crystal	symmetry	method	remark	result	experiment
NiPt6Ge	Fmmm	r2SCAN	-	hull distance 77 meV/atom; cohesive energy (E_coh) 5.46 eV atom⁻¹; total DOS at the Fermi energy 0.75 per eV per atom; band value of the electronic specific heat coefficient 14.08 mJ/(mol K²); density 18.33 g/cc; formation enthalpy with spin-orbit coupling -0.117 eV atom⁻¹	-
FeIr7	Fm-3m	PBEsol+DMFT	not the ground state	electronic specific-heat coefficient γ 30.168 mJ/(mol K²)	-
Er2RhSi3	P6_3/mmc	r2SCAN	-	hull distance 0.0 meV/atom; total DOS at the Fermi energy 0.25 per eV per atom; band value of the electronic specific heat coefficient 3.54 mJ/(mol K²); density 7.82 g/cc	-
RhPd2In6	P-3m1	r2SCAN	-	hull distance 27 meV/atom; cohesive energy (E_coh) 3.57 eV atom⁻¹; total DOS at the Fermi energy 0.42 per eV per atom; band value of the electronic specific heat coefficient 9.00 mJ/(mol K²); density 8.61 g/cc	-
LaPdAl2	Cmcm	r2SCAN	-	hull distance 5 meV/atom; cohesive energy (E_coh) 4.58 eV atom⁻¹; total DOS at the Fermi energy 0.47 per eV per atom; band value of the electronic specific heat coefficient 4.44 mJ/(mol K²); density 5.78 g/cc	-
Ni3Ga intermetallic	-	r2SCAN	-	volume change on formation from the elements -12.6 %; enthalpy of formation from the elements -107.2 kJ/mol; energy relative to competing phases -14.8 kJ/mol; elastic modulus 237 GPa; bulk modulus 203 GPa; rigidity modulus 91 GPa	-
Rb3NaSc2Cl9	P-3m1	r2SCAN+rVV10	-	hull distance 19 meV/atom; cohesive energy (E_coh) 3.97 eV atom⁻¹; total DOS at the Fermi energy 0.27 per eV per atom; band value of the electronic specific heat coefficient 9.8 mJ/(mol K²); density 2.83 g/cc	-
In2AsP	P-4m2	r2SCAN+rVV10	-	vib. entropy (50 K) 21.2 J/(mol K); vib. entropy (100 K) 53.2 J/(mol K); vib. entropy (200 K) 104.4 J/(mol K); vib. entropy (298 K) 140.0 J/(mol K); vib. entropy (600 K) 206.8 J/(mol K); vib. entropy (1000 K) 257.2 J/(mol K)	-
NASICON-type AgZr2(PO4)3	-	r2SCAN	-	molar heat capacity at constant volume at 50 K 67 J/(mol K); molar heat capacity at constant volume at 100 K 140 J/(mol K); molar heat capacity at constant volume at 200 K 239 J/(mol K); molar heat capacity at constant volume at 298 K 301 J/(mol K); molar heat capacity at constant volume at 600 K 391 J/(mol K); molar heat capacity at constant volume at 1000 K 425 J/(mol K)	-
WC-type MoN	P-6m2	r2SCAN	-	wavenumber of the lowest-lying optical phonon at the Brillouin zone centre (negative if imaginary) 495.9 cm⁻¹; mean linear thermal expansivity at room temperature 7.334 10⁻⁶/K; α_⊥c(300 K) 6.060 10⁻⁶/K; linear expansion coefficient α_∥c at room temperature 9.881 10⁻⁶/K; Grüneisen parameter at room temperature 2.405; Cp (300 K) 41.56 J/(mol K)	-
Sr3La3ScSe8	R-3m	r2SCAN+rVV10	-	hull distance 68 meV/atom; cohesive energy (E_coh) 5.19 eV atom⁻¹; total DOS at the Fermi energy 0.33 per eV per atom; band value of the electronic specific heat coefficient 11.7 mJ/(mol K²); density 5.00 g/cc	-
V3Rh5Pd	P63/mcm	r2SCAN	-	hull distance 61 meV/atom; cohesive energy (E_coh) 5.39 eV atom⁻¹; total DOS at the Fermi energy 0.84 per eV per atom; band value of the electronic specific heat coefficient 17.91 mJ/(mol K²); density 10.37 g/cc	-
Pd3Cu12Au	P4/mmm	r2SCAN	-	hull distance 1 meV/atom; cohesive energy (E_coh) 3.99 eV atom⁻¹; total DOS at the Fermi energy 0.32 per eV per atom; band value of the electronic specific heat coefficient 12.0 mJ/(mol K²); density 10.59 g/cc; formation enthalpy with spin-orbit coupling -0.091 eV atom⁻¹	-
MnPdO4	C2/m	r2SCAN+U+rVV10	-	molar heat capacity at constant volume at 50 K 9.6 J/(mol K); molar heat capacity at constant volume at 100 K 28.2 J/(mol K); molar heat capacity at constant volume at 200 K 73.2 J/(mol K); molar heat capacity at constant volume at 298 K 103.8 J/(mol K); molar heat capacity at constant volume at 600 K 135.6 J/(mol K); molar heat capacity at constant volume at 1000 K 144.6 J/(mol K)	-
VAuAl	P4/nmm	r2SCAN	-	hull distance 67 meV/atom; cohesive energy (E_coh) 4.23 eV atom⁻¹; total DOS at the Fermi energy 0.48 per eV per atom; band value of the electronic specific heat coefficient 3.39 mJ/(mol K²); density 9.92 g/cc	-
ZrFeIrAl	F-43m	r2SCAN	-	molar heat capacity at constant volume at 50 K 15.6 J/(mol K); molar heat capacity at constant volume at 100 K 49.2 J/(mol K); molar heat capacity at constant volume at 200 K 80.8 J/(mol K); molar heat capacity at constant volume at 298 K 90.4 J/(mol K); molar heat capacity at constant volume at 600 K 97.2 J/(mol K); molar heat capacity at constant volume at 1000 K 98.8 J/(mol K)	-
MnGa2SbO8	Cmmm	PBEsol+DMFT	-	electronic specific-heat coefficient γ 21.54 mJ/(mol K²)	-
ω-Zr	P6/mmm	r2SCAN	-	superconducting pairing gap 0.29 meV; superconducting gap spread 39 %; London magnetic penetration depth 62 nm; coherence length ξ 190 nm; phonon-enhanced Sommerfeld coefficient 3.1 mJ/(K² mol of formula units); spin-summed Fermi-level DOS 0.84 per eV per atom	Zr (hex, P63/mmc): Sommerfeld coefficient 2.8 mJ/(mol K²)
NiCuSb4	P2_1/c	r2SCAN	-	hull distance 70 meV/atom; cohesive energy (E_coh) 3.15 eV atom⁻¹; total DOS at the Fermi energy 0.47 per eV per atom; band value of the electronic specific heat coefficient 6.72 mJ/(mol K²); density 7.88 g/cc; formation enthalpy with spin-orbit coupling -0.024 eV atom⁻¹	-
LaPd3Rh4O12	Im-3	r2SCAN	-	hull distance 13 meV/atom; cohesive energy (E_coh) 4.79 eV atom⁻¹; total DOS at the Fermi energy 0.50 per eV per atom; band value of the electronic specific heat coefficient 23.6 mJ/(mol K²); density 8.13 g/cc	-
ScPtCu2	I4/mmm	r2SCAN, harmonic, at constant volume	-	harmonic heat capacity C_V at 298 K (r2SCAN) 94.4 J/(mol K)	-
Ti5Ta4W2	P-1	r2SCAN	-	hull distance 80 meV/atom; cohesive energy (E_coh) 6.43 eV atom⁻¹; total DOS at the Fermi energy 1.22 per eV per atom; band value of the electronic specific heat coefficient 31.8 mJ/(mol K²); density 11.68 g/cc; formation enthalpy with spin-orbit coupling 0.038 eV atom⁻¹	-
Pd4InSn2Sb	Pmm2	PBEsol+DMFT	-	electronic specific-heat coefficient γ 7.056 mJ/(mol K²)	-
VAu5	Cmmm	r2SCAN	-	hull distance 39 meV/atom; cohesive energy (E_coh) 3.68 eV atom⁻¹; total DOS at the Fermi energy 0.36 per eV per atom; band value of the electronic specific heat coefficient 5.04 mJ/(mol K²); density 16.64 g/cc; formation enthalpy with spin-orbit coupling -0.061 eV atom⁻¹	-